Simulation summary

Compound, Symmetry, Functional, Remark, Piezoelectric stress coefficient e31 [C m⁻²], Piezoelectric stress coefficient e32 [C m⁻²], Piezoelectric stress coefficient e33 [C m⁻²], Piezoelectric stress coefficient e35 [C m⁻²]
monoclinic BCuSSe, No. 9, DFT-r2SCAN, signs depend on the cell's orientation, 0.23, -0.23, 0.00, 0.04